Calculated properties

Within HSE06, MnGa2I6Cl2 (space group C2/m) is found to have a theoretical electronic band gap of 3.2 eV.